Simulation summary

* Li5UO6 [No. 12]: r2SCAN meta-GGA unit cell volume (24 atoms) 229.7 Å³, volume per atom 9.570 Å³
* Mo5Sn [No. 65]: GGA-PBEsol unit-cell volume 192.2 Å³, number of atoms in the cell 12
* K7NaSn2Ge6 [No. 205]: r2SCAN meta-GGA volume of the conventional unit cell 2244 Å³, number of formula units Z 4
* BaCa4Mg [No. 123]: GGA-PBEsol cell volume V (6 atoms) 240.9 Å³
* Fr2Na3I5 [No. 12]: r2SCAN meta-GGA unit-cell volume 899.5 Å³, number of atoms in the cell 20
* LaMoO3 [No. 62]: r²SCAN+U volume of the unit cell (20 atoms) 269.2 Å³
* CuCdGaSe3 [No. 8]: HSE06 hybrid DFT unit cell volume (Z = 2) 291.7 Å³
* Cs3NbO4 [Imm2]: vdW-DF volume of the conventional unit cell (Z = 2) 441.3 Å³, volume per atom 27.58 Å³